Computed values

Within r2SCAN, C15 ZrW<sub>2</sub> is found to have an electron-phonon coupling strength of 0.21, a percentage of the electron-phonon coupling constant λ from the three lowest branches of 17 %, a superconducting critical temperature T<sub>c</sub> of 0.00 K, a T<sub>c</sub>^aniso of 0.00 K, a γ (with electron-phonon mass enhancement) of 3.3 mJ/(K² mol of formula units) and a total density of states at E<sub>F</sub> (spin up + spin down) of 0.39 per eV per atom. As measured, ZrW2 (Fd-3m) has a superconducting temperature of 2.16 K.